Computed values

YGeS (P4/nmm, #129) by DFT-r2SCAN => reflectance dip wavelength 430 nm, minimum reflectance of the dip 29 %
CaZn4Sn3 (P4/mmm, #123) by DFT-r2SCAN => reflectance dip wavelength 620 nm, minimum reflectance of the dip 56 %
SrMnBi2 (I4/mmm, #139) by r2SCAN+rVV10 => reflectance dip wavelength 620 nm, minimum reflectance of the dip 34 %
Y2ScZr3N6 (C2/m, #12) by DFT-r2SCAN => reflectance dip wavelength 490 nm, minimum reflectance of the dip 2 %
SrCaAgAu (F-43m, #216) by DFT-r2SCAN => reflectance dip wavelength 620 nm, minimum reflectance of the dip 37 %
MgCuIn (P-62m, #189) by DFT-r2SCAN => reflectance dip wavelength 720 nm, minimum reflectance of the dip 65 %
Ba2Pt4AgGa3 (P-4m2, #115) by DFT-r2SCAN => reflectance dip wavelength 440 nm, minimum reflectance of the dip 42 %
ZrTaTe4 (C2/m) by r2SCAN+rVV10 => reflectance dip wavelength 520 nm, minimum reflectance of the dip 27 %
TiNb4Tc5 (P4/mmm, #123) by DFT-r2SCAN => reflectance dip wavelength 470 nm, minimum reflectance of the dip 57 %
Eu2PdSi3 (P6/mmm) by DFT-r2SCAN => reflectance dip wavelength 440 nm, minimum reflectance of the dip 38 %
Y2Sc2Si2O (I4/mmm, #139) by DFT-r2SCAN => reflectance dip wavelength 400 nm, minimum reflectance of the dip 35 %
Ca2CoRu3B4 (P-4m2) by DFT-r2SCAN => reflectance dip wavelength 540 nm, minimum reflectance of the dip 32 %
Hf4MnIr3 (I4/mmm, #139) by DFT-r2SCAN => reflectance dip wavelength 710 nm, minimum reflectance of the dip 47 %
RbAg4Cl7 (Immm, #71) by r2SCAN+rVV10 => reflectance dip wavelength 520 nm, minimum reflectance of the dip 1 %
YMnFe4 (F-43m, #216) by DFT-r2SCAN => reflectance dip wavelength 420 nm, minimum reflectance of the dip 51 %
V3Mn2Al (P4mm, #99) by DFT-r2SCAN => reflectance dip wavelength 620 nm, minimum reflectance of the dip 52 %